Simulation summary

compound & space group & functional & result & measured \\
\hline
CsAg2F5 & #15 & r2SCAN meta-GGA & theoretical density 4.97 g/cm3; E_coh 3.12 eV atom⁻¹ & - \\
Cs2LiRhF6 & #164 & r2SCAN+rVV10 & theoretical density 4.90 g/cm3; formation energy with respect to competing phases -14 meV per atom; E_coh 4.13 eV atom⁻¹ & - \\
Sm3MnFe2O9 & #1 & r2SCAN meta-GGA & theoretical density 7.31 g/cm3; formation energy with respect to competing phases 27 meV per atom; D(E_F) 0.15 per eV per atom & - \\
Sr2Pd2In & #15 & r2SCAN meta-GGA & theoretical density 6.50 g/cm3; formation energy with respect to competing phases -37 meV per atom; E_coh 3.55 eV atom⁻¹; D(E_F) 0.31 per eV per atom & - \\
CsAlGe3O8 & #2 & r2SCAN+rVV10 & theoretical density 5.02 g/cm3; formation energy with respect to competing phases 25 meV per atom; E_coh 5.25 eV atom⁻¹ & - \\
tetragonal TiH2 & - & DFT (PBEsol) & theoretical density 3.968 g/cm3; ⟨d_NN⟩ 1.895 Å; length of lattice vector a 3.177 Å; cell parameter along the c axis 4.135 Å; avg. NN distance at the Ti site (8 neighbors) 1.895 Å & density = 3.91 g/cm³ (face-centred tetragonal), a = 4.44 Å (ε, face-centred tetragonal, face-centred tetragonal cell, cathodically formed hydride layer) \\
LiSrP & #187 & LAK & theoretical density 3.06 g/cm3; formation energy with respect to competing phases 92 meV per atom & - \\
Th2CCl2 & #164 & r2SCAN+rVV10 & theoretical density 7.51 g/cm3; formation energy with respect to competing phases -82 meV per atom; E_coh 6.28 eV atom⁻¹; D(E_F) 0.24 per eV per atom & - \\
LiAlSe2 & Pna21 & r2SCAN+D4 & theoretical density 3.47 g/cm3; formation energy with respect to competing phases -95 meV per atom & - \\
CaCd2Sb2 & P-3m1 & r2SCAN+rVV10 & theoretical density 5.94 g/cm3; formation energy with respect to competing phases -56 meV per atom; E_coh 2.67 eV atom⁻¹ & - \\
Fe3Sb & P63/mmc & r2SCAN meta-GGA & theoretical density 8.36 g/cm3; E_coh 4.06 eV atom⁻¹; D(E_F) 0.462 per eV per atom & - \\
SnSb & #164 & vdW-DF-cx & theoretical density 6.07 g/cm3; formation energy with respect to competing phases 76 meV per atom; D(E_F) 0.17 per eV per atom & SnSb (B1, Fm-3m): density = 6.94 g/cm³ \\